K4NaCaNi6O12 (space group P1, #1), temperature: 300
functional: Boltzmann equation in PET-OMat, on a structure that the potential relaxed and DFT didn't
remark: without scattering by spins
b-axis lattice thermal conductivity at room temperature (machine-learned interatomic potential, phonon BTE): 1.10 W/mK
lattice thermal conductivity κL in the c direction at room temperature from the phonon BTE with a machine learning interatomic potential: 4.16 W/mK